Compound & Space group & Theory & Remark & Result \\
\hline
LiBi$_{2}$NbO$_{6}$ & R3, no. 146 & PBE0 & - & cell volume (hexagonal axes) 406.1 Å³; number of atoms in the cell 30; volume per atom 13.54 Å³ \\
CoCu & Cmmm, no. 65 & SevenNet-l3i5 (machine-learned potential) & - & cell volume (16 atoms) 181.5 Å³ \\
anatase hafnium dioxide & - & HSE & - & cell volume 168.6 Å³; number of formula units Z 4 \\
La$_{2}$IrPd & Amm2, no. 38 & r²SCAN & - & cell volume 196.7 Å³; number of formula units Z 2 \\
KNaSe & P63/mmc & r2SCAN+rVV10 & - & cell volume 163.7 Å³; number of atoms in the cell 6 \\
trigonal CsIrPtGe3 & P3m1 & r2SCAN+rVV10 & - & cell volume 136.0 Å³; number of formula units Z 1 \\
Nb$_{3}$CrC$_{4}$ & Pm-3m, no. 221 & GGA-PBEsol & - & cell volume 84.44 Å³; number of formula units Z 1 \\
MnFe$_{2}$Pt$_{3}$ & P4/mmm, no. 123 & HSE03 & not the ground state & cell volume 88.97 Å³; number of formula units Z 1 \\